DFT results

At the r²SCAN level, Y2Ti3O9 in Pna2_1 shows a total spin moment of 0.00 μB per formula unit.
At the vdW-DF-cx level, Rb2CrBr4 in I4/mmm (remark: other calculations of this phase find no net moment) shows a total spin moment of 4.00 μB per formula unit.
According to r²SCAN+rVV10, Cr5Se8 in C2/m has a total spin moment of 14.00 μB per formula unit.
According to r²SCAN, tetragonal ZrF4 has a total spin moment of 0.00 μB per formula unit.
At the r²SCAN level, Ti2Fe2CoAl in P3m1 shows a total spin moment of 0.00 μB per formula unit.
At the r²SCAN level, Ta4FeCu in P4/mcc shows a total spin moment of 0.00 μB per formula unit.
According to r²SCAN+rVV10, Ta3Co in Pm-3n has a total spin moment of 0.39 μB per formula unit.
At the r²SCAN level, TiCuAl in Imma shows a total spin moment of 1.3 μB per formula unit.
According to r²SCAN, La6ScTl in Fm-3m has a total spin moment of 0.00 μB per formula unit.
According to r²SCAN, PrNi2Si2 in I4/mmm (remark: 4f moments left out) has a total spin moment of 0.00 μB per formula unit.
At the r²SCAN+SOC level, SnFe3Ge2 in P6/mmm (remark: other calculations of this phase find no net moment) shows a total spin moment of 6.61 μB per formula unit.
According to r²SCAN, CsMgP in P4/nmm has a total spin moment of 0.00 μB per formula unit.